DFT results

We ran r2SCAN on VNb2B2 in P4/mbm and found that its resistivity times mean free path along worst axis is 16.6 ×10⁻¹⁶ Ω m².
When Al6Ni4La in P-6m2 is calculated with r2SCAN, the resistivity times mean free path along worst axis is 20.2 ×10⁻¹⁶ Ω m².
When Ca2PdAu3Ga4 in P-4m2 is calculated with r2SCAN, the resistivity times mean free path along worst axis is 56.6 ×10⁻¹⁶ Ω m².
When Ti2Ta6W in P-3m1 is calculated with r2SCAN, the resistivity times mean free path along worst axis is 10.1 ×10⁻¹⁶ Ω m².
We ran r2SCAN on Ga5Ir6Sc in Cmmm and found that its resistivity times mean free path along worst axis is 27.8 ×10⁻¹⁶ Ω m².
When Au4PdMg3 in P4/mmm is calculated with r2SCAN, the resistivity times mean free path along worst axis is 12.6 ×10⁻¹⁶ Ω m².
We ran r2SCAN on PtRhNiTi in Pmmm and found that its resistivity times mean free path along worst axis is 21.2 ×10⁻¹⁶ Ω m² and its spin polarisation of current is -26 %.
We ran r2SCAN on SrPt2Zn3 in P6/mmm and found that its resistivity times mean free path along worst axis is 21.3 ×10⁻¹⁶ Ω m².